First-principles data

Pb<sub>2</sub>SeTe [R3m] by SevenNet-l3i5 (machine-learned potential) → volume of the unit cell (hexagonal axes) 516.4 Å³, number of formula units Z 3
LuGaSeS [R3m] by r²SCAN → volume of the unit cell (hexagonal axes, 12 atoms) 301.6 Å³
Lu<sub>3</sub>ScPb<sub>2</sub>Te<sub>2</sub> [R3m] by r²SCAN → volume of the unit cell (hexagonal axes) 678.5 Å³, number of atoms in the cell 24
SmCoSi<sub>3</sub> [I4mm] by r²SCAN → volume of the unit cell 158.8 Å³, number of formula units Z 2
Fe2Pd3Ni3 [Pm] by EAM (force field) → volume of the unit cell 101.9 Å³, number of atoms in the cell 8
Na<sub>2</sub>Ga<sub>2</sub>S<sub>3</sub>Se [R3m] by r2SCAN+D3(BJ) → volume of the unit cell (hexagonal axes, 24 atoms) 603.0 Å³
AlNi [C2/m] by MEAM (force field) (remark: doubtful: it relaxed to a cell whose proportions differ from the given one's by over 8%) → volume of the unit cell 260.3 Å³, number of formula units Z 10, volume per atom 13.02 Å³
Au2In [Fd-3m] by PBEsol → volume of the unit cell (Z = 8) 474.3 Å³
NiGe [P4/nmm] by PET-MAD-S 1.6 (machine-learned potential) → volume of the unit cell (4 atoms) 52.06 Å³, volume per atom 13.01 Å³
Ca<sub>3</sub>Hf<sub>2</sub>S<sub>7</sub> [I4/mmm] by r²SCAN → volume of the unit cell 575.0 Å³, number of formula units Z 2, volume per atom 23.96 Å³
Ba<sub>2</sub>Zn<sub>3</sub>Se<sub>5</sub> [Cmc2<sub>1</sub>] by r²SCAN → volume of the unit cell 1170 Å³, number of formula units Z 4, volume per atom 29.24 Å³
HfNbO4 [R-3m] by MACE-MPA-0 (machine-learned potential) → volume of the unit cell (hexagonal axes) 193.8 Å³, number of atoms in the cell 18
TlCuTcF6 [P312] by r²SCAN → volume of the unit cell (Z = 1) 159.0 Å³, volume per atom 17.67 Å³
Ti<sub>2</sub>BS [P6<sub>3</sub>/mmc] by PBEsol → volume of the unit cell 102.9 Å³, number of formula units Z 2
CrSiTeO<sub>8</sub> [C222<sub>1</sub>] by r2SCAN+rVV10 → volume of the unit cell 664.0 Å³, number of formula units Z 4, volume per atom 15.09 Å³
In2Ga3Sb5 [R3m] by MACE-MPA-0 (machine-learned potential) → volume of the unit cell (hexagonal axes) 969.2 Å³, number of atoms in the cell 30